{"formula": "LiScAgIn", "sg": "#216", "xc": "r2SCAN", "interband onset [eV]": 0.53, "sunlight absorbed by an opaque piece [%]": 51, "daylight through a 10 nm film [%]": 26, "mean interband ε2 from 800 to 2500 nm": 18}
{"formula": "KGaGeTe₃", "sg": "#63", "xc": "r²SCAN+rVV10", "interband onset [eV]": 0.58, "sunlight absorbed by an opaque piece [%]": 63, "daylight through a 10 nm film [%]": 38, "width of hyperbolic range [eV]": 0.00, "mean interband ε2 from 800 to 2500 nm": 4.0}